* amorphous Ga2O3, S on O's site, mean over sites, Fermi level at the valence band's top, against orthorhombic S8 and O2 molecules: r2SCAN (remark: the same calculation in HSE06 failed its lab check; a learned potential made the glass) defect formation energy (q = +2) 1.01 eV, defect formation energy (q = +1) 2.56 eV, defect formation energy (q = 0) 3.06 eV
* non-crystalline InGaZnO$_{4}$, W at the Ga position, mean over sites, Fermi level at the valence band's top, against bcc W and α-Ga: r2SCAN (remark: the same calculation in HSE06 failed its lab check; a learned potential made the glass; only 1 of 6 sites gave a value) defect formation energy (q = 0) 1.32 eV, defect formation energy (q = -1) 3.84 eV
* rock salt calcium monosulfide, Schottky defect (V$_{cation}$ + V$_{anion}$): RPA+ on r2SCAN's orbitals (remark: not checked against measurements) E$_{form}$ for widely separated, fully ionized defects 5.83 eV
* non-crystalline TiO$_{2}$, interstitial Cl atom, mean over sites, Fermi level at the valence band's top, against Cl2 molecules: r2SCAN (remark: the same calculation in HSE06 failed its lab check; a learned potential made the glass) defect formation energy (q = +1) 0.12 eV, defect formation energy (q = 0) 1.73 eV, defect formation energy (q = -1) 2.38 eV
* non-crystalline HfSiO$_{4}$, W at the Hf position, mean over sites, Fermi level at the valence band's top, against bcc W and hcp Hf: r2SCAN (remark: the same calculation in HSE06 failed its lab check; a learned potential made the glass) defect formation energy (q = +2) 1.22 eV, defect formation energy (q = +1) 3.27 eV, defect formation energy (q = 0) 6.21 eV, defect formation energy (q = -1) 10.06 eV
* non-crystalline Si$_{3}$N$_{4}$, Se at the Si position, mean over sites, Fermi level at the valence band's top, against trigonal Se and Si: r2SCAN (remark: the same calculation in HSE06 failed its lab check in oxides; a learned potential made the glass) defect formation energy (q = +1) 5.67 eV, defect formation energy (q = 0) 5.63 eV, defect formation energy (q = -1) 7.13 eV
* non-crystalline Al$_{2}$SiO$_{5}$, Cl at the O position, mean over sites, Fermi level at the valence band's top, against Cl2 molecules and O2 molecules: HSE06 (remark: this method failed its lab check; a learned potential made the glass; HSE06 spreads holes too much in silica) defect formation energy (q = +1) 0.71 eV
* amorphous HfO2, Y on Hf's site, mean over sites, Fermi level at the valence band's top, against hcp Y and hcp Hf: r2SCAN (remark: the same calculation in HSE06 failed its lab check; a learned potential made the glass) defect formation energy (q = 0) 2.22 eV, defect formation energy (q = -1) 2.49 eV
* non-crystalline Nb$_{2}$O$_{5}$, H at the O position, mean over sites, Fermi level at the valence band's top, against H2 molecules and O2 molecules: HSE06 (remark: this method failed its lab check; a learned potential made the glass; the carrier often lies away from the defect) defect formation energy (q = -1) 8.07 eV
* non-crystalline Y$_{2}$O$_{3}$, Yb at the Y position, mean over sites, Fermi level at the valence band's top, against fcc Yb and hcp Y: r2SCAN (remark: the same calculation in HSE06 failed its lab check; a learned potential made the glass) defect formation energy (q = 0) 1.01 eV, defect formation energy (q = -1) 4.13 eV
* non-crystalline Al$_{2}$HfO$_{5}$, Sn at the Al position, mean over sites, Fermi level at the valence band's top, against grey Sn and fcc Al: r2SCAN (remark: the same calculation in HSE06 failed its lab check; a learned potential made the glass) defect formation energy (q = +1) 2.71 eV, defect formation energy (q = 0) 5.91 eV, defect formation energy (q = -1) 8.01 eV
* non-crystalline ZnSnO$_{3}$, Cl at the O position, mean over sites, Fermi level at the valence band's top, against Cl2 molecules and O2 molecules: r2SCAN (remark: the same calculation in HSE06 failed its lab check; a learned potential made the glass; only 2 of 6 sites gave a value) defect formation energy (q = 0) 2.67 eV
* non-crystalline AlN, interstitial H atom, mean over sites, Fermi level at the valence band's top, against H2 molecules: r2SCAN (remark: the same calculation in HSE06 failed its lab check in oxides; a learned potential made the glass) defect formation energy (q = +1) -1.85 eV, defect formation energy (q = 0) 0.41 eV, defect formation energy (q = -1) 2.18 eV
* non-crystalline Sc$_{2}$O$_{3}$, interstitial F atom, mean over sites, Fermi level at the valence band's top, against F2 molecules: HSE06 (remark: this method failed its lab check; a learned potential made the glass) defect formation energy (q = 0) -1.32 eV, defect formation energy (q = -1) -0.36 eV